Computed values

According to r²SCAN, the (10-10) face of Au3Cu2Zr3 [P-62m] (5.9 Å slab) has an average distance from each atom to its closest neighbor of 2.686 Å, a film thickness t from the outermost nuclear positions of 4.302 Å and a minimum atomic pair distance r_min of 2.582 Å.

According to r2SCAN+rVV10 with HSE06 band edges, Se on Br's site in CuAlBr4 [P-42c] (in equilibrium with the phases into which the crystal would decompose) (remark: further charges may be stable) has a formation energy with the Fermi level at midgap of 0.94 eV.

According to GGA-PBEsol, the (11-20) face of CaO4Pu [R-3m] (5.8 Å slab) (remark: doubtful) has a DOS within ~0.2 eV of E_F of 0.681 states/eV per atom and a DOS spin polarization near E_F of 100 %.

According to WC, N4Sc3Ti [Cmmm] has a DOS within ~0.2 eV of E_F of 0.181 states/eV per atom.